## Ga12 Ni1 Y4 (No. 229)
r2SCAN results
total spin moment: 0.00 μB per formula unit

## Ba2 Cu4 La3 O11 (No. 107)
r2SCAN results
total spin moment: 0.26 μB per formula unit

## Cs1 S2 Se1 Sn1 (No. 2)
r2SCAN+rVV10 results
total spin moment: 0.00 μB per formula unit

## Ba1 Cd2 N4 W1 (No. 121)
r2SCAN results
total spin moment: 0.00 μB per formula unit

## Au3 Ti1 (No. 221)
LDA results
remark: another spin order may be lower
total spin moment: 1.46 μB per formula unit

## Ba3 Mg1 O1 (No. 221)
r2SCAN+rVV10 results
total spin moment: 0.00 μB per formula unit

## Pt1 Rh2 Ru1 V4 (No. 6)
r2SCAN results
total spin moment: 0.09 μB per formula unit

## Al1 As1 C6 (No. 186)
r2SCAN results
total spin moment: 0.00 μB per formula unit